Calculated properties

With DFT-PBEsol, we obtain for Ti3Mo5 (P4/mmm) a unit cell volume (8 atoms) of 122.4 Å³ and a volume per atom of 15.30 Å³.

With MACE-MPA-0 (machine-learned potential), we obtain for the Zr-Ag-Au compound ZrAgAu₄ (F4̄3m) a unit cell volume (Z = 4) of 458.3 Å³ and a volume per atom of 19.09 Å³.

With DFT-PBEsol, we obtain for the Ta-Pt compound TaPt (Pm3̄m) a cell volume of 33.11 Å³, a number of formula units Z of 1 and a volume per atom of 16.55 Å³.

Calculations on Ni3O8 (R-3) with DFT-PBEsol yield a unit-cell volume (hexagonal axes, 33 atoms) of 295.7 Å³ and a volume per atom of 8.960 Å³.

With TM, we obtain for the magnesium yttrium nitride MgY₃N (Pm3̄m) a unit-cell volume (5 atoms) of 114.7 Å³.

Calculations on the ruthenium nickel silicide RuNi₃Si₂ (P3̄m1) with DFT-PBE yield a volume of the conventional unit cell (6 atoms) of 69.31 Å³.

Calculations on Fe2P-type Pt₂Ge (P6̄2m) with vdW-DF3-opt2 yield a volume of the unit cell of 140.0 Å³, a number of atoms in the cell of 9 and a volume per atom of 15.56 Å³.

With r2SCAN+rVV10, we obtain for CaZrB₂O₆ (C2/m) a conventional cell volume (60 atoms) of 612.6 Å³.

Calculations on KRb₃Sr₄BiAs₃ (I4mm) with Hartree-Fock+SOC yield a unit cell volume of 1110 Å³ and a number of atoms in the cell of 24.

With r2SCAN+D4, we obtain for CdW₂O₂S₅ (C2) a unit cell volume of 509.4 Å³, a number of atoms in the cell of 20 and a volume per atom of 25.47 Å³.

Calculations on ordered ZnHf₀.₅Ti₀.₅N₂ (Cc) with DFT-r2SCAN yield a cell volume of 365.1 Å³, a number of atoms in the cell of 32 and a volume per atom of 11.41 Å³.

With r2SCAN+rVV10, we obtain for Ba3Sr4O7 (Immm) a cell volume of 524.7 Å³ and a number of atoms in the cell of 28.